First-principles data

Crystal, Symmetry, System, Functional, Computed fundamental gap including spin–orbit effects [eV]
PdSb3, No. 204, -, r2SCAN+rVV10, 0.00
BixSb1−xO2 (x = 0.25), No. 15, random substitutional alloy, HSE, 2.46
Sr3Au4Ge4, Immm, -, r²SCAN, 0.00
PdPtZn2, No. 123, -, r²SCAN, 0.00